{"formula": "Zr2CdN", "sg": "Cmcm", "xc": "DFT (r2SCAN)", "minimum optical phonon frequency ω_min at the Γ point (imaginary modes negative) [cm^-1]": 61.95}
{"formula": "Hg3Zn2Se5", "sg": "R3m", "xc": "Stillinger-Weber (force field)", "minimum optical phonon frequency ω_min at the Γ point (imaginary modes negative) [cm^-1]": 27.43}
{"formula": "Ba4MgO5", "sg": "I4/m", "xc": "DFT (PBEsol)", "minimum optical phonon frequency ω_min at the Γ point (imaginary modes negative) [cm^-1]": -224.1, "average ε_∞": 4.410, "mean long-wavelength refractive index": 2.100, "optical birefringence (extraordinary minus ordinary)": 0.010}
{"formula": "ScZnGaGe", "sg": "Pmmm", "xc": "MACE-MPA-0 (machine-learned potential)", "minimum optical phonon frequency ω_min at the Γ point (imaginary modes negative) [cm^-1]": 101.4}
{"formula": "Ba2CdIn2O6", "sg": "C2/m", "xc": "DFT (PBEsol)", "minimum optical phonon frequency ω_min at the Γ point (imaginary modes negative) [cm^-1]": -116.9}
{"formula": "Mo2Ru4AgAl", "sg": "R-3m", "case": "-3.6% uniaxial strain along [0001]", "xc": "DFT (PBEsol)", "minimum optical phonon frequency ω_min at the Γ point (imaginary modes negative) [cm^-1]": 112.4}
{"formula": "SrCa2LaRh", "sg": "P4/mmm", "xc": "PET-OMat-S (machine-learned potential)", "minimum optical phonon frequency ω_min at the Γ point (imaginary modes negative) [cm^-1]": 64.48}
{"formula": "In3GaP3As", "sg": "Amm2", "case": "+1% biaxial strain in the (001) plane", "xc": "hybrid DFT (HSE06)", "minimum optical phonon frequency ω_min at the Γ point (imaginary modes negative) [cm^-1]": 56.25}
{"formula": "Lu2InGaN4", "sg": "Amm2", "xc": "DFT (r2SCAN)", "minimum optical phonon frequency ω_min at the Γ point (imaginary modes negative) [cm^-1]": 71.58}
{"formula": "Mg2CdZnO4", "sg": "P-4m2", "case": "+0.5% uniaxial strain along [001]", "xc": "DFT (PBEsol)", "minimum optical phonon frequency ω_min at the Γ point (imaginary modes negative) [cm^-1]": 76.17, "average ε_∞": 4.194, "mean long-wavelength refractive index": 2.048}
{"formula": "NbOClBr2", "sg": "C2", "case": "-2.4% uniaxial strain along [100]", "xc": "HSE06+D3(BJ)", "minimum optical phonon frequency ω_min at the Γ point (imaginary modes negative) [cm^-1]": 44.28}
{"formula": "ZnInGaTe4", "sg": "I-4", "xc": "r2SCAN+D4", "minimum optical phonon frequency ω_min at the Γ point (imaginary modes negative) [cm^-1]": 54.23}
{"formula": "Ru3RhSn8", "sg": "P422", "case": "-1% biaxial strain in the (100) plane", "xc": "MACE-MPA-0 (machine-learned potential)", "minimum optical phonon frequency ω_min at the Γ point (imaginary modes negative) [cm^-1]": 65.50}
{"formula": "Sc2Si2O7", "sg": "P21/c", "xc": "DFT (r2SCAN)", "minimum optical phonon frequency ω_min at the Γ point (imaginary modes negative) [cm^-1]": 97.28, "average ε_∞": 3.368, "mean long-wavelength refractive index": 1.835, "measured": "Sc2Si2O7 (thortveitite, C2/m): refractive index 1.793 (single crystal, at 589 nm, middle principal value)"}
{"formula": "AlInSi2S6", "sg": "Cm", "xc": "HSE06+D3(BJ)", "minimum optical phonon frequency ω_min at the Γ point (imaginary modes negative) [cm^-1]": 64.00}
{"formula": "BaSrSe2O6", "sg": "R-3", "case": "+1.5% uniaxial strain along [1-100]", "xc": "DFT (PBEsol)", "minimum optical phonon frequency ω_min at the Γ point (imaginary modes negative) [cm^-1]": 75.80, "average ε_∞": 3.308, "mean long-wavelength refractive index": 1.819}
{"formula": "TiAu2", "sg": "I4/mmm", "xc": "MACE-MPA-0 (machine-learned potential)", "minimum optical phonon frequency ω_min at the Γ point (imaginary modes negative) [cm^-1]": 113.9}
{"formula": "CuAg", "sg": "P6/mmm", "case": "on the lattice of CuIn", "xc": "DFT (r2SCAN)", "minimum optical phonon frequency ω_min at the Γ point (imaginary modes negative) [cm^-1]": -35.35}
{"formula": "Ti3TaIn2", "sg": "P4/mmm", "case": "at 10 GPa", "xc": "MACE-MPA-0 (machine-learned potential)", "minimum optical phonon frequency ω_min at the Γ point (imaginary modes negative) [cm^-1]": 92.67}
{"formula": "Si5C3", "sg": "R3m", "case": "+2% uniaxial strain along [0001]", "xc": "non-SCC DFTB (tight binding)", "remark": "doubtful: it relaxed to a cell whose proportions differ from the given one's by over 8%", "minimum optical phonon frequency ω_min at the Γ point (imaginary modes negative) [cm^-1]": 122.7}
{"formula": "C14H22Cl2Cu2N4O2", "sg": "P-1", "case": "at 4 GPa", "xc": "r2SCAN+D3(BJ)", "minimum optical phonon frequency ω_min at the Γ point (imaginary modes negative) [cm^-1]": 40.45}
{"formula": "Mn3Pt", "sg": "Pm-3m", "case": "+3% biaxial strain in the (110) plane", "xc": "DFT (PBEsol)", "remark": "doubtful", "minimum optical phonon frequency ω_min at the Γ point (imaginary modes negative) [cm^-1]": 131.8}
{"formula": "Nb2TaMo4", "sg": "R3m", "xc": "SevenNet-l3i5 (machine-learned potential)", "minimum optical phonon frequency ω_min at the Γ point (imaginary modes negative) [cm^-1]": 101.6}
{"formula": "Hf2CrIn", "sg": "P4/mmm", "case": "+1.6% uniaxial strain along [100]", "xc": "DFT (r2SCAN)", "minimum optical phonon frequency ω_min at the Γ point (imaginary modes negative) [cm^-1]": 82.92}